According to HSE12, the (010) face of BiSn5Se6 (No. 12) (6.2 Å thick film) (remark: doubtful: it includes the strain energy of another functional's geometry) has a surface formation energy of 0.40 J/m^2.
According to rVV10, C6H8I4Hg2N2 (No. 2) (external pressure of 8 GPa) has a calculated Eg (direct) of 1.255 eV.
According to PBEsol, FeIrScB2 (No. 119) has a net spin moment of 0.23 μB/atom.
At the r2SCAN+rVV10 level, Ca2BaP2 (No. 164) (at T = 300 K) shows a phonon frequency at 50% of cumulative κ_lat (grain size 100 nm) of 69 cm-1 and a phonon frequency at 90% of cumulative κ_lat (grain size 100 nm) of 253 cm-1.
At the r2SCAN level, Sm2Fe17H3 (R-3m) shows a Drude plasma frequency of 2.90 eV, a √⟨v_F²⟩ of 2.80 ×10⁵ m/s, a ρ·λ of 20.9 ×10⁻¹⁶ Ω m², a lowest plasma frequency ωp of 2.74 eV, a max. plasma freq. of 3.20 eV and a ρ × λ (best axis) of 16.5 ×10⁻¹⁶ Ω m².
At the r2SCAN level, orthorhombic-I hafnium dioxide (at T = 300 K) shows an ω at 50% κph accumulation of 71 cm-1 and an ω at 90% κph accumulation of 181 cm-1.
According to r2SCAN, WSc2B6 (No. 191) has an average volume per atom of 9.3 Å3/atom.
According to r2SCAN+rVV10, InMnCuTe3 (No. 8) has a maximum spin moment within an atomic sphere of 4.31 Bohr magnetons.
At the r2SCAN+rVV10 level, Ta2MoSe2S4 (P3m1) shows a mass density of 6.68 g/cm³.
According to r2SCAN, copper thiophosphate (No. 121) has a n (E ⊥ c) of 3.002 and a refractive index for polarisation parallel to the c-axis of 3.044.
According to HSE06 + SOC, free holes in C12H12CdCl2N2O2 (No. 2) has a peak τ-scaled power factor σS²/τ at 300 K of 5.1 ×10¹⁰ W/(m K² s), a peak τ-scaled power factor σS²/τ at 600 K of 7.0 ×10¹⁰ W/(m K² s) and a peak τ-scaled power factor σS²/τ at 900 K of 7.5 ×10¹⁰ W/(m K² s).
At the r2SCAN + SOC level, free holes in HoNaCs2Cl6 (No. 225) shows a Seebeck coefficient S at T = 600 K and doping concentration 1e+18 cm⁻³ of 795 uV/K, a Seebeck coefficient S at T = 600 K and doping concentration 1e+19 cm⁻³ of 597 uV/K, a Seebeck coefficient S at T = 600 K and doping concentration 1e+20 cm⁻³ of 398 uV/K and a Seebeck coefficient S at T = 600 K and doping concentration 1e+21 cm⁻³ of 200 uV/K.